With r²SCAN+rVV10, we obtain for MnAl2Te4 [I-4, #82] an avg. Bader charge (Mn) of 0.97 e, an avg. Bader charge (Al) of 1.99 e and an avg. Bader charge (Te) of -1.23 e.

With r2SCAN, we obtain for Mo6FeNi3N2 [P21, #4] an avg. Bader charge (Mo) of 0.74 e, an avg. Bader charge (Fe) of 0.05 e, an avg. Bader charge (Ni) of -0.47 e and an avg. Bader charge (N) of -1.54 e.

With HSE06, we obtain for CrRuPd6 [P4/mmm] (remark: doubtful) a mean atomic volume of 15 Å³/atom.

Calculations on Y3Au7Ge4 [C2/m] with r2SCAN yield a ρ × λ (worst axis) of 35.3 ×10⁻¹⁶ Ω m².